Within r²SCAN+U, BaV$_{13}$O$_{18}$ (space group P1, #1) is found to have an E$_{form}$ of -2.5 eV atom⁻¹.
LaCuHf2N4 (space group Cmcm) was studied in vdW-DF3-opt2 (remark: doubtful: it includes the strain energy of another functional's geometry), where its E$_{form}$ equals -1.5 eV atom⁻¹.
Within DFT (r2SCAN), ReAlGe (space group I4mm, #107) is found to have an E$_{form}$ of -0.3 eV atom⁻¹.
Tl$_{2}$TeI$_{2}$Br$_{4}$ (space group I4/m, #87) was studied in r²SCAN+rVV10, where its E$_{form}$ equals -0.6 eV atom⁻¹.
AuAlZn (space group P4/mmm, #123) (2/2 superlattice) was studied in DFT (LDA) (remark: doubtful: it includes the strain energy of another functional's geometry), where its E$_{form}$ equals -0.2 eV atom⁻¹.
Within PET-OMat-S (machine-learned potential), ordered Cs$_{0.5}$Rb$_{1.5}$S (space group P-4m2, #115) is found to have an E$_{form}$ of -1.0 eV atom⁻¹.
CuGa$_{2}$GeO$_{6}$ (space group P1, #1) was studied in DFT (r2SCAN), where its E$_{form}$ equals -1.7 eV atom⁻¹.
Within DFT (r2SCAN), Ti$_{6}$Ir$_{7}$Ga$_{16}$ (space group Fm-3m, #225) is found to have an E$_{form}$ of -0.6 eV atom⁻¹.
SrMg$_{3}$Ag$_{2}$ (space group P6/mmm, #191) was studied in PET-OMat-S (machine-learned potential), where its E$_{form}$ equals -0.2 eV atom⁻¹.
Sc$_{2}$Zr$_{2}$Ag (space group I4/mmm, #139) was studied in r²SCAN+D3(BJ), where its E$_{form}$ equals -0.1 eV atom⁻¹.
Within PET-OMAD-S (machine-learned potential), Pd$_{2}$Te$_{2}$SeS (space group P3m1, #156) (remark: doubtful: it includes the strain energy of another functional's geometry) is found to have an E$_{form}$ of -0.3 eV atom⁻¹.
YAuTe2 (space group R-3m) was studied in DFT (r2SCAN), where its E$_{form}$ equals -1.0 eV atom⁻¹.